Formula  Symmetry  Theory  λ at the reflectance dip [nm]  dip reflectance [%]
trigonal LaScCu₂Sn₂  P3̄m1  DFT (r2SCAN)  420  39